First-principles data

Q: What does r2SCAN meta-GGA give for blödite (Na₂Mg(SO₄)₂·4H₂O)?
A: The magnitude of e²qQ/h at the Mg site is 3.14 MHz, the highest ν_NQR(Mg) is 0.929 MHz, the principal EFG component V_zz at the S site is -1.00 ×10²¹ V/m², the asymmetry parameter η of the S EFG tensor is 0.48, the magnitude of e²qQ/h at the S site is 1.67 MHz and the highest ν_NQR(S) is 0.867 MHz.

Task: estimate the r2SCAN meta-GGA result for MoPt₂ [Cmcm].
Answer: magnitude of e²qQ/h at the Mo site 0.812 MHz

Task: estimate the r2SCAN meta-GGA result for Na₂Cu₂PuS₄ [C2/m].
Answer: magnitude of e²qQ/h at the Cu site 4.54 MHz and highest ν_NQR(Cu) 2.49 MHz

Task: estimate the r2SCAN meta-GGA result for BaCu2Zn [R3m].
Answer: magnitude of e²qQ/h at the Zn site 25.6 MHz and highest ν_NQR(Zn) 7.68 MHz

Task: estimate the r2SCAN+U+rVV10 result for TiBr₂ [P3̄m1].
Answer: magnitude of e²qQ/h at the Br site 6.74 MHz and highest ν_NQR(Br) 3.88 MHz

Q: What does r2SCAN+rVV10 give for RbK(NH2)2 [Pm]?
A: The magnitude of e²qQ/h at the K site is 0.308 MHz and the highest ν_NQR(K) is 0.157 MHz.

Q: What does r2SCAN+rVV10 give for Cs₂RbGaSb₂ [Ibam]?
A: The magnitude of e²qQ/h at the Rb site is 23.5 MHz, the highest ν_NQR(Rb) is 12.2 MHz, the principal EFG component V_zz at the Ga site is -0.76 ×10²¹ V/m², the asymmetry parameter η of the Ga EFG tensor is 0.59, the magnitude of e²qQ/h at the Ga site is 3.16 MHz and the highest ν_NQR(Ga) is 1.67 MHz.

Task: estimate the r2SCAN meta-GGA result for BaLaZn10 [Pmmm].
Answer: magnitude of e²qQ/h at the La site 8.54 MHz and highest ν_NQR(La) 1.81 MHz

Task: estimate the r2SCAN meta-GGA result for Pd₃SbAs [C2/m].
Answer: magnitude of e²qQ/h at the As site 76.4 MHz and highest ν_NQR(As) 38.4 MHz

Q: What does r2SCAN meta-GGA give for Mg2InVO6 [R3]?
A: The magnitude of e²qQ/h at the V site is 2.95 MHz and the highest ν_NQR(V) is 0.631 MHz.

Task: estimate the r2SCAN meta-GGA result for Tc₃Ru [P6₃/mmc].
Answer: magnitude of e²qQ/h at the Ru site 6.62 MHz and highest ν_NQR(Ru) 1.99 MHz

Task: estimate the r2SCAN meta-GGA result for LaY₂Cu [P4mm].
Answer: magnitude of e²qQ/h at the Cu site 6.30 MHz and highest ν_NQR(Cu) 3.15 MHz